Compound & Symmetry & Method & Result \\
\hline
Ce2H2ICl3 & P3m1 & r²SCAN+rVV10 & volume of the conventional unit cell (8 atoms) 189.0 Å³; volume per atom 23.63 Å³ \\
HgGa2PbBr4 & C2/m & DFT-HSE06 & volume of the conventional unit cell 537.8 Å³; number of formula units Z 2; volume per atom 33.61 Å³ \\
K2Ag & P6/mmm & DFT-r2SCAN & volume of the conventional unit cell (Z = 1) 113.7 Å³ \\
GdRh & Pm-3m & rVV10 & volume of the conventional unit cell 42.26 Å³; number of atoms in the cell 2 \\
Zn3SeTe2 & C2/c & DFT-PBEsol & volume of the conventional unit cell (Z = 4) 515.9 Å³ \\
ordered Mg0.5Cd0.25Zn0.25Se & P4/mmm & SevenNet-l3i5 (machine-learned potential) & volume of the conventional unit cell (8 atoms) 171.5 Å³ \\
SrAuGa2Sn & Imm2 & DFT-r2SCAN & volume of the conventional unit cell 231.6 Å³; number of atoms in the cell 10 \\
C14 Laves phase TiCr2 & - & SevenNet-0 (machine-learned potential) & volume of the conventional unit cell (12 atoms) 161.3 Å³ \\
GeSi2O6 & C2 & DFT-r2SCAN & volume of the conventional unit cell 232.4 Å³; number of formula units Z 2; volume per atom 12.91 Å³ \\
double perovskite Ba2MgWO6 & Fm-3m & DFT-r2SCAN & volume of the conventional unit cell (40 atoms) 534.0 Å³ \\
YPt2Zn & I4/mmm & PET-OMAD-S (machine-learned potential) & volume of the conventional unit cell 136.3 Å³; number of atoms in the cell 8 \\
Heusler Pd2HfAl & Fm-3m & BLYP & volume of the conventional unit cell 277.1 Å³; number of atoms in the cell 16; volume per atom 17.32 Å³ \\
B2PAs & P-4m2 & DFT-PBEsol & volume of the conventional unit cell 50.05 Å³; number of formula units Z 1 \\
Cl & Cmce & rev-vdW-DF2 & volume of the conventional unit cell 204.5 Å³; number of atoms in the cell 8; volume per atom 25.56 Å³ \\
ZnCd7S2Se2Te4 & Pm & Stillinger-Weber (force field) & volume of the conventional unit cell 467.9 Å³; number of atoms in the cell 16 \\
Ba2BiTaO6 & Pmm2 & DFT-PBEsol & volume of the conventional unit cell 174.4 Å³; number of formula units Z 1; volume per atom 17.44 Å³ \\